Calculated properties

Pr3Sb5O12 (I-43m) by r2SCAN → occupation n_5d per Pr atom 1.2, centroid of the occupied Pr 5d PDOS (E_VBM = 0) -3.14 eV, occupation n_5s per Sb atom 1.5, centroid of the occupied Sb 5s PDOS (E_VBM = 0) -6.03 eV, occupation n_5p per Sb atom 1.6, centroid of the occupied Sb 5p PDOS (E_VBM = 0) -3.21 eV
Bi2Zn2Sr (I4/mmm, No. 139) by r2SCAN+rVV10 → occupation n_3d per Zn atom 10, occupied Zn 3d band centre relative to EF -7.67 eV, occupation n_6s per Bi atom 1.9, occupied Bi 6s band centre relative to EF -11.20 eV, occupation n_6p per Bi atom 4.1, occupied Bi 6p band centre relative to EF -2.94 eV
Zr3YF15 (C2/c, No. 15) by r2SCAN → occupation n_4d per Y atom 0.9, centroid of the occupied Y 4d PDOS (E_VBM = 0) -2.55 eV, occupation n_4d per Zr atom 1.4, centroid of the occupied Zr 4d PDOS (E_VBM = 0) -3.03 eV, occupation n_2p per F atom 5.5, centroid of the occupied F 2p PDOS (E_VBM = 0) -1.73 eV
CuRh2Y2 (Immm, No. 71) by r2SCAN → occupation n_4d per Y atom 1.9, occupied Y 4d band centre relative to EF -2.50 eV, occupation n_4d per Rh atom 8.5, occupied Rh 4d band centre relative to EF -2.40 eV, occupation n_3d per Cu atom 9.7, occupied Cu 3d band centre relative to EF -2.80 eV
C6H10CuLi2O11 (P-1) by r2SCAN+rVV10 → occupation n_3d per Cu atom 9.2, centroid of the occupied Cu 3d PDOS (E_VBM = 0) -1.70 eV, occupation n_1s per H atom 0.5, centroid of the occupied H 1s PDOS (E_VBM = 0) -6.28 eV, occupation n_2p per C atom 2.2, centroid of the occupied C 2p PDOS (E_VBM = 0) -5.85 eV
Cr(C3H6O)2(SCN)2 (P-1) by r2SCAN+rVV10 → occupation n_2p per N atom 3.8, centroid of the occupied N 2p PDOS (E_VBM = 0) -5.56 eV, occupation n_1s per H atom 0.6, centroid of the occupied H 1s PDOS (E_VBM = 0) -7.04 eV, occupation n_3d per Cr atom 4.4, centroid of the occupied Cr 3d PDOS (E_VBM = 0) -2.05 eV
CdHo2Ge2 (P4/mbm, No. 127) by r2SCAN → occupation n_4p per Ge atom 3.2, occupied Ge 4p band centre relative to EF -2.96 eV
Pd4NbGe (C2/c, No. 15) by r2SCAN → occupation n_4p per Ge atom 2.8, occupied Ge 4p band centre relative to EF -4.20 eV